At the r2SCAN meta-GGA level, a dilute Cu impurity in WC-type molybdenum mononitride (remark: it replaces Mo) shows a heat of solution at saturation of 0.56 eV and a change of volume of -1.1 Å³ per solute atom.
According to r2SCAN+rVV10, Sn4SI6 in C2/m, no. 12 has a shear modulus of 10.1 GPa, a Young's modulus of 25.9 GPa, a Poisson ratio of 0.29, a density of 5.34 g/cm³, a hydrostatic bulk modulus of 20.1 GPa and a universal anisotropy index of 0.50. Experimentally, Sn4SI6 (monoclinic) has a density of 5.366 g/cm³ (X-ray density).
According to r2SCAN + SOC, Mn3CeRa4O12 in R-3m, no. 166 has a magnetic anisotropy constant of -0.14 MJ/m³ and a magnetic anisotropy energy of -0.088 meV per magnetic atom.
According to r2SCAN+rVV10, Ag2KSbBr8 in P-1, no. 2 has a nearest neighbours (Ag–Br) of 2.55 Å, a nearest neighbours (Sb–Br) of 2.67 Å and a nearest neighbours (K–Br) of 3.29 Å.
At the r2SCAN meta-GGA level, the (100) facet of olivine Mn2GeS4 (Mn termination above 2 S) shows a tensile surface stress averaged over directions of -0.9 N/m.
According to r2SCAN+rVV10, Ga(001) deposited on WO3(001) (remark: this method failed a lab check: work of separation) has a work of separation of 0.86 J/m².
According to r2SCAN+rVV10, glassy Si-Al-Y-O-N (cation ratio Si:Al:Y = 52:35:13, N/(N+O) = 0.15) (remark: a learned potential made the glass) has a density of 3.129 g/cm³, a Young's modulus of 112.323 GPa, a mean coordination of the cations of 4.433, a mean bond length of 1.834 Å and a formation energy of -2.839 eV/atom.
According to r2SCAN meta-GGA, CuPt3Ba2Sb4 in P-4m2, no. 115 has an absorption of a small sphere in water (400 to 700 nm) of 21 μm²/μm³ and an absorption of a small sphere in water (700 to 1350 nm) of 8.4 μm²/μm³.